r²SCAN shifted to the HSE06 gap run on cubic TaMgLaBaO6 in F-43m finished: threshold energy for direct absorption of 10 per micrometer = 5.32 eV, direct contribution to the absorption coefficient at 589 nm = 0.00 per μm, ideal PCE at 0.5 μm absorber thickness (direct transitions only) = 0.0 %
DFT-LDA run on orthorhombic BiZrSe in Immm finished: density of states within about 0.2 eV of the Fermi energy = 0.209 states/eV per atom